First-principles data

Q: What does r2SCAN give for V₂F₇ in Imma?
A: The volume of the unit cell is 512.3 Å³ and the number of atoms in the cell is 36.

Task: estimate the PBEsol result for SrCa3Ag6Ge2 in R3m (remark: doubtful: it relaxed to a cell whose proportions differ from the given one's by over 8%).
Answer: volume of the unit cell (hexagonal axes) 763.3 Å³ and number of formula units Z 3

Q: What does r²SCAN+rVV10 give for AgScP₂Se₆ in P3̄1c?
A: The volume of the unit cell is 485.8 Å³ and the number of formula units Z is 2.

Task: estimate the r2SCAN result for Hf₃BeN in Cmcm.
Answer: volume of the unit cell (20 atoms) 307.0 Å³

Task: estimate the HSE06 result for tungsten dioxide in Pbcn.
Answer: volume of the unit cell 129.7 Å³, number of atoms in the cell 12 and volume per atom 10.81 Å³

Q: What does HSE06+D3(BJ) give for C₂F₆Hg₂O₆S₂ in P1̄?
A: The volume of the unit cell (Z = 1) is 275.1 Å³.

Q: What does PBEsol give for KAgBiCl₆ in C2?
A: The volume of the unit cell is 555.7 Å³ and the number of formula units Z is 2.

Q: What does PET-MAD-S 1.6 (machine-learned potential) give for CsCl-type lead selenide?
A: The volume of the unit cell (2 atoms) is 53.28 Å³.

Task: estimate the PET-MAD-S 1.6 (machine-learned potential) result for Mg₂CuAuF₆ in Fm3̄m.
Answer: volume of the unit cell (Z = 4) 472.9 Å³

Q: What does PBEsol give for SrCr₂As₂ in I4/mmm?
A: The volume of the unit cell (Z = 2) is 198.9 Å³ and the volume per atom is 19.89 Å³.

Task: estimate the r2SCAN result for Ba2YZrO6 in C2/m.
Answer: volume of the unit cell 317.9 Å³ and number of atoms in the cell 20

Q: What does r²SCAN+rVV10 give for silver telluride in P2₁2₁2₁?
A: The volume of the unit cell (12 atoms) is 270.0 Å³ and the volume per atom is 22.50 Å³.

Q: What does PBEsol give for Na₂GeBr₂Cl₂ in Cmmm?
A: The volume of the unit cell is 370.7 Å³ and the number of atoms in the cell is 14.

Q: What does CHGNet 0.3.0 (machine-learned potential) give for AuZn in Pmma?
A: The volume of the unit cell (Z = 2) is 65.19 Å³ and the volume per atom is 16.30 Å³.

Task: estimate the PBEsol result for YIn₂AlN₄ in Pm.
Answer: volume of the unit cell 116.5 Å³ and number of formula units Z 1

Task: estimate the MACE-MPA-0 (machine-learned potential) result for Fe5ZnO8 in F-43m (remark: not the ground state).
Answer: volume of the unit cell 645.6 Å³ and number of atoms in the cell 56

Task: estimate the r2SCAN result for Ni₅Ge in Cmmm.
Answer: volume of the unit cell (12 atoms) 130.5 Å³ and volume per atom 10.88 Å³

Q: What does r²SCAN+rVV10 give for CuFeS2 in I-42d?
A: The volume of the unit cell is 284.3 Å³ and the number of formula units Z is 4.

Q: What does PET-OMat-S (machine-learned potential) give for NbRu2Ag in P4/mmm?
A: The volume of the unit cell (Z = 1) is 61.96 Å³.

Q: What does PBEsol give for Mg₆GeO₈ in Fm3̄m?
A: The volume of the unit cell (Z = 4) is 594.4 Å³ and the volume per atom is 9.906 Å³.

Task: estimate the PBEsol result for In₃Al₃PAs₅ in P3m1.
Answer: volume of the unit cell 299.8 Å³ and number of atoms in the cell 12

Q: What does SevenNet-0 (machine-learned potential) give for ordered NbAs₀.₅P₀.₅ in Imm2?
A: The volume of the unit cell (8 atoms) is 137.3 Å³.

Q: What does r²SCAN+rVV10 give for GaSCl in R3m?
A: The volume of the unit cell (hexagonal axes) is 209.0 Å³ and the number of atoms in the cell is 9.

Task: estimate the LDA result for Ti2S in P63/mmc.
Answer: volume of the unit cell (6 atoms) 90.67 Å³ and volume per atom 15.11 Å³